Formula; Space group; Method; Result
YPd6O8; Fm-3m; r²SCAN; "electrons per atom (filled shells, Y 4d) 1.1; band centre from the Fermi level (filled shells, Y 4d) -4.50 eV; electrons per atom (filled shells, Pd 4d) 8.5; band centre from the Fermi level (filled shells, Pd 4d) -2.16 eV; electrons per atom (filled shells, O 2p) 4.9; band centre from the Fermi level (filled shells, O 2p) -4.26 eV"
monoclinic K2Re3S6; C2/c, #15; r²SCAN; "electrons per atom (filled shells, K 3p) 6.0; band centre from the valence band top (filled shells, K 3p) -13.94 eV; electrons per atom (filled shells, Re 5d) 5.5; band centre from the valence band top (filled shells, Re 5d) -3.40 eV; electrons per atom (filled shells, S 3p) 4.6; band centre from the valence band top (filled shells, S 3p) -3.27 eV"
trigonal SrSiTeO6; P-31c, #163; r²SCAN; "electrons per atom (filled shells, O 2p) 5.1; band centre from the valence band top (filled shells, O 2p) -2.04 eV"
monoclinic BaMnGe2S6; C2/c, #15; r²SCAN; "electrons per atom (filled shells, Ba 5p) 6.0; band centre from the valence band top (filled shells, Ba 5p) -12.25 eV; electrons per atom (filled shells, Mn 3d) 5.3; band centre from the valence band top (filled shells, Mn 3d) -2.57 eV; electrons per atom (filled shells, Ge 4s) 1.2; band centre from the valence band top (filled shells, Ge 4s) -10.47 eV"
orthorhombic Sm2UN4; Pbam, #55; r²SCAN; "electrons per atom (filled shells, Sm 5d) 1.5; band centre from the valence band top (filled shells, Sm 5d) -2.44 eV; electrons per atom (filled shells, U 6d) 1.9; band centre from the valence band top (filled shells, U 6d) -3.01 eV; electrons per atom (filled shells, U 5f) 2.7; band centre from the valence band top (filled shells, U 5f) -1.48 eV"
orthorhombic LaY5Ag6; Cmmm, #65; r²SCAN; "electrons per atom (filled shells, Ag 4d) 9.7; band centre from the Fermi level (filled shells, Ag 4d) -5.20 eV"
Cu6AmO8Cl; Fm-3m; r²SCAN+U; "electrons per atom (filled shells, Cl 3p) 5.7; band centre from the Fermi level (filled shells, Cl 3p) -1.98 eV; electrons per atom (filled shells, O 2p) 5.0; band centre from the Fermi level (filled shells, O 2p) -3.74 eV"
tetragonal Y2IrGa; P4/mmm, #123; r²SCAN; "electrons per atom (filled shells, Ga 4p) 2.3; band centre from the Fermi level (filled shells, Ga 4p) -2.21 eV"
trigonal C2H5CuINS; P31c, #159; r²SCAN+rVV10; "electrons per atom (filled shells, N 2p) 3.9; band centre from the valence band top (filled shells, N 2p) -7.73 eV; electrons per atom (filled shells, H 1s) 0.6; band centre from the valence band top (filled shells, H 1s) -7.21 eV; electrons per atom (filled shells, Cu 3d) 9.8; band centre from the valence band top (filled shells, Cu 3d) -1.47 eV"
monoclinic Cs7Co4Se8; C2/c, #15; r²SCAN+rVV10; "electrons per atom (filled shells, Cs 5p) 6.0; band centre from the valence band top (filled shells, Cs 5p) -8.85 eV; electrons per atom (filled shells, Co 3d) 7.5; band centre from the valence band top (filled shells, Co 3d) -2.96 eV; electrons per atom (filled shells, Se 4p) 5.0; band centre from the valence band top (filled shells, Se 4p) -2.14 eV"
tetragonal Ca2Rh3IrGa4; P-4m2, #115; r²SCAN; "electrons per atom (filled shells, Rh 4d) 8.5; band centre from the Fermi level (filled shells, Rh 4d) -2.34 eV; electrons per atom (filled shells, Ir 5d) 8.2; band centre from the Fermi level (filled shells, Ir 5d) -2.39 eV; electrons per atom (filled shells, Ga 4s) 1.2; band centre from the Fermi level (filled shells, Ga 4s) -6.83 eV"
tetragonal La2FeGa10; I4/mmm, #139; r²SCAN; "electrons per atom (filled shells, La 5d) 2.1; band centre from the Fermi level (filled shells, La 5d) -2.86 eV; electrons per atom (filled shells, La 4f) 0.2; band centre from the Fermi level (filled shells, La 4f) -1.47 eV; electrons per atom (filled shells, Fe 3d) 6.7; band centre from the Fermi level (filled shells, Fe 3d) -2.61 eV"
tetragonal WCo2Pt; I-4m2, #119; r²SCAN; "electrons per atom (filled shells, W 5d) 5.0; band centre from the Fermi level (filled shells, W 5d) -3.59 eV; electrons per atom (filled shells, Co 3d) 7.8; band centre from the Fermi level (filled shells, Co 3d) -2.54 eV; electrons per atom (filled shells, Pt 5d) 8.8; band centre from the Fermi level (filled shells, Pt 5d) -4.88 eV"
K3TaO4; Fmm2; r²SCAN; "electrons per atom (filled shells, K 3p) 6.0; band centre from the valence band top (filled shells, K 3p) -11.67 eV; electrons per atom (filled shells, Ta 5d) 2.6; band centre from the valence band top (filled shells, Ta 5d) -2.13 eV; electrons per atom (filled shells, O 2p) 5.0; band centre from the valence band top (filled shells, O 2p) -1.09 eV"
orthorhombic InSb3S6; Cmc2_1, #36; r²SCAN+rVV10; "electrons per atom (filled shells, S 3p) 4.6; band centre from the valence band top (filled shells, S 3p) -2.35 eV"
orthorhombic Pd2SnGe; Pmc2_1, #26; r²SCAN; "electrons per atom (filled shells, Pd 4d) 9.3; band centre from the Fermi level (filled shells, Pd 4d) -3.80 eV; electrons per atom (filled shells, Sn 5s) 1.4; band centre from the Fermi level (filled shells, Sn 5s) -7.77 eV; electrons per atom (filled shells, Sn 5p) 2.5; band centre from the Fermi level (filled shells, Sn 5p) -3.69 eV"
monoclinic TlAt5; Cm, #8; r²SCAN+rVV10; "electrons per atom (filled shells, Tl 6s) 2.0; band centre from the valence band top (filled shells, Tl 6s) -4.58 eV; electrons per atom (filled shells, Tl 6p) 1.1; band centre from the valence band top (filled shells, Tl 6p) -3.73 eV; electrons per atom (filled shells, At 6p) 5.0; band centre from the valence band top (filled shells, At 6p) -1.85 eV"
FeRhAs6; C2/m; r²SCAN; "electrons per atom (filled shells, Fe 3d) 6.9; band centre from the Fermi level (filled shells, Fe 3d) -2.02 eV; electrons per atom (filled shells, Rh 4d) 8.2; band centre from the Fermi level (filled shells, Rh 4d) -3.12 eV; electrons per atom (filled shells, As 4s) 1.7; band centre from the Fermi level (filled shells, As 4s) -11.09 eV"
orthorhombic Nb12Sn3Te; Pmmm, #47; r²SCAN; "electrons per atom (filled shells, Nb 4d) 4.3; band centre from the Fermi level (filled shells, Nb 4d) -1.75 eV; electrons per atom (filled shells, Sn 5s) 1.2; band centre from the Fermi level (filled shells, Sn 5s) -8.29 eV; electrons per atom (filled shells, Sn 5p) 2.8; band centre from the Fermi level (filled shells, Sn 5p) -3.11 eV"
orthorhombic Mn8Ge; Fmmm, #69; r²SCAN; "electrons per atom (filled shells, Mn 3d) 5.6; band centre from the Fermi level (filled shells, Mn 3d) -3.53 eV; electrons per atom (filled shells, Ge 4s) 1.6; band centre from the Fermi level (filled shells, Ge 4s) -9.38 eV; electrons per atom (filled shells, Ge 4p) 3.7; band centre from the Fermi level (filled shells, Ge 4p) -3.88 eV"
orthorhombic Zr2Co2Si; Cmmm, #65; r²SCAN; "electrons per atom (filled shells, Zr 4d) 3.1; band centre from the Fermi level (filled shells, Zr 4d) -2.36 eV; electrons per atom (filled shells, Co 3d) 7.9; band centre from the Fermi level (filled shells, Co 3d) -2.16 eV; electrons per atom (filled shells, Si 3p) 3.0; band centre from the Fermi level (filled shells, Si 3p) -3.22 eV"
orthorhombic BaSm2ZnO5; Pnma, #62; r²SCAN; "electrons per atom (filled shells, Ba 5p) 5.9; band centre from the valence band top (filled shells, Ba 5p) -11.51 eV; electrons per atom (filled shells, Sm 5d) 1.3; band centre from the valence band top (filled shells, Sm 5d) -2.69 eV; electrons per atom (filled shells, Zn 3d) 9.9; band centre from the valence band top (filled shells, Zn 3d) -5.06 eV"
Ni8GaAs2; C2/m; r²SCAN; "electrons per atom (filled shells, Ni 3d) 8.9; band centre from the Fermi level (filled shells, Ni 3d) -1.87 eV; electrons per atom (filled shells, Ga 4s) 1.3; band centre from the Fermi level (filled shells, Ga 4s) -7.73 eV; electrons per atom (filled shells, Ga 4p) 2.6; band centre from the Fermi level (filled shells, Ga 4p) -4.02 eV"
rhombohedral Ti3WC4; R-3m, #166; r²SCAN; "electrons per atom (filled shells, Ti 3d) 2.7; band centre from the Fermi level (filled shells, Ti 3d) -3.73 eV; electrons per atom (filled shells, W 5d) 4.6; electrons per atom (filled shells, C 2p) 3.4; band centre from the Fermi level (filled shells, C 2p) -4.04 eV"
orthorhombic TiMoCo6; Pmm2, #25; r²SCAN; "electrons per atom (filled shells, Ti 3d) 3.0; band centre from the Fermi level (filled shells, Ti 3d) -2.29 eV; electrons per atom (filled shells, Mo 4d) 5.5; band centre from the Fermi level (filled shells, Mo 4d) -3.06 eV; electrons per atom (filled shells, Co 3d) 7.8; band centre from the Fermi level (filled shells, Co 3d) -2.56 eV"
Sc6GeSb2Te3; C2/m; r²SCAN; "electrons per atom (filled shells, Sb 5s) 1.6; band centre from the Fermi level (filled shells, Sb 5s) -10.00 eV; electrons per atom (filled shells, Sb 5p) 4.0; band centre from the Fermi level (filled shells, Sb 5p) -3.05 eV; electrons per atom (filled shells, Te 5s) 1.7; band centre from the Fermi level (filled shells, Te 5s) -12.46 eV"
triclinic C11H12O5; P-1, #2; r²SCAN+rVV10; "electrons per atom (filled shells, C 2p) 2.6; band centre from the valence band top (filled shells, C 2p) -4.88 eV; electrons per atom (filled shells, H 1s) 0.7; band centre from the valence band top (filled shells, H 1s) -4.93 eV; electrons per atom (filled shells, O 2p) 4.5; band centre from the valence band top (filled shells, O 2p) -3.74 eV"
triclinic C19H13BrO; P-1, #2; r²SCAN+rVV10; "electrons per atom (filled shells, C 2p) 2.8; band centre from the valence band top (filled shells, C 2p) -4.76 eV; electrons per atom (filled shells, H 1s) 0.7; band centre from the valence band top (filled shells, H 1s) -5.79 eV; electrons per atom (filled shells, O 2p) 4.6; band centre from the valence band top (filled shells, O 2p) -3.01 eV"
monoclinic RbHI; C2/m, #12; r²SCAN+rVV10; "electrons per atom (filled shells, Rb 4p) 6.0; band centre from the valence band top (filled shells, Rb 4p) -9.55 eV; electrons per atom (filled shells, H 1s) 1.0; band centre from the valence band top (filled shells, H 1s) -5.29 eV; electrons per atom (filled shells, I 5p) 5.8; band centre from the valence band top (filled shells, I 5p) -0.42 eV"
monoclinic Co3InSn5; C2/m, #12; r²SCAN; "electrons per atom (filled shells, Sn 5s) 1.6; band centre from the Fermi level (filled shells, Sn 5s) -7.19 eV; electrons per atom (filled shells, Sn 5p) 2.5; band centre from the Fermi level (filled shells, Sn 5p) -3.05 eV"
rhombohedral Rh2(SO4)3; R-3, #148; r²SCAN; "electrons per atom (filled shells, Rh 4d) 7.3; band centre from the valence band top (filled shells, Rh 4d) -2.03 eV; electrons per atom (filled shells, S 3p) 1.2; band centre from the valence band top (filled shells, S 3p) -7.53 eV; electrons per atom (filled shells, O 2p) 4.8; band centre from the valence band top (filled shells, O 2p) -4.37 eV"
rhombohedral Ni3C; -; r²SCAN; "electrons per atom (filled shells, Ni 3d) 8.7; band centre from the Fermi level (filled shells, Ni 3d) -2.16 eV; electrons per atom (filled shells, C 2p) 3.5; band centre from the Fermi level (filled shells, C 2p) -6.10 eV"